Simulation summary

* C10H4Br4N2 [Cc], at 6 GPa: HSE06+D3(BJ) calculated band gap 3.72 eV
* I-4 Ni3P(110) on Pbca PdSe2(001): r²SCAN+rVV10 with HSE06 band edges (remark: this method failed a lab check: a barrier's change between two metals on one substrate) hole barrier 0.35 eV